Computed values

r²SCAN+U gives NiCa2Te4O10Cl2 (space group #2) a valence-band effective DOS at 300 K of 3.4e+20 cm⁻³, an energy offset ΔE to the next same-spin valence band of 0.18 eV and an energy offset to the valence-band maximum of the other spin channel of 0.20 eV.